Simulation summary

Q: What does DFT (r2SCAN) give for Sc2AuAlC (No. 123) (remark: metallic, and in good metals electrons carry most of the heat)?
A: The ratio of bulk to shear moduli (K/G) is 1.66, the longitudinal elastic wave velocity (v_l) is 5.84 km s⁻¹, the shear wave velocity is 3.38 km s⁻¹, the average sound velocity is 3.75 km s⁻¹, the Debye characteristic temperature is 442 K and the minimum lattice thermal conductivity κ_min is 1.1 W/(m·K).

Q: What does DFT (r2SCAN) give for VS (vanadium monosulfide) (No. 194)?
A: The ratio of bulk to shear moduli (K/G) is 1.47, the longitudinal elastic wave velocity (v_l) is 6.49 km s⁻¹, the shear wave velocity is 3.88 km s⁻¹, the average sound velocity is 4.30 km s⁻¹, the Debye characteristic temperature is 511 K and the minimum lattice thermal conductivity κ_min is 1.3 W/(m·K).

Task: estimate the DFT (r2SCAN) result for LaRuGeF (No. 129) (remark: metallic, and in good metals electrons carry most of the heat).
Answer: ratio of bulk to shear moduli (K/G) 2.03, longitudinal elastic wave velocity (v_l) 4.81 km s⁻¹, shear wave velocity 2.62 km s⁻¹, average sound velocity 2.93 km s⁻¹, Debye characteristic temperature 331 K and minimum lattice thermal conductivity κ_min 0.81 W/(m·K)

Task: estimate the DFT (r2SCAN) result for Ni2S3 (nickel(III) sulfide) (No. 167) (remark: metallic, and in good metals electrons carry most of the heat).
Answer: ratio of bulk to shear moduli (K/G) 2.15, longitudinal elastic wave velocity (v_l) 6.11 km s⁻¹, shear wave velocity 3.28 km s⁻¹, average sound velocity 3.66 km s⁻¹, Debye characteristic temperature 443 K and minimum lattice thermal conductivity κ_min 1.2 W/(m·K)